Computed values

| crystal | symmetry | case | method | calculated band gap [eV] | expt. |
|---|---|---|---|---|---|
| Rb$_{2}$AgLuI$_{6}$ | No. 225 | - | r2SCAN+rVV10 | 2.70 | - |
| Mg30ZnCrO32 | P4/mmm | - | hybrid DFT (HSE06) | 2.62 | - |
| SiGe | Pnnm | on the lattice of SiSn | r2SCANh | 0.24 | Si0.5Ge0.5 (alloy, amorphous): optical gap 1.43 eV (film, hydrogenated a-Si,Ge:H, about 50 at.% Ge, magnetron sputtered, Tauc plot) |
| D022 NbAl3 | I4/mmm | - | OFR2 | 0.00 | NbAl3 (tI8 (Al3Ti type), I4/mmm): band gap 0 eV (a metal, no gap) |
| Ni2CoSe4 | P-1 | - | hybrid DFT (HSE06) | 0.00 | - |
| Hf$_{3}$Al | No. 223 | in the Nb$_{3}$Al lattice | r2SCAN+D3(BJ)-ATM | 0.00 | - |
| rubidium tetrafluoroaurate(III) (RbAuF$_{4}$) | No. 123 | at 2.5 GPa | DFT (PBEsol) | 0.00 | - |
| NaAgC2 | P4/mmm | - | vdW-DF2 | 1.38 | - |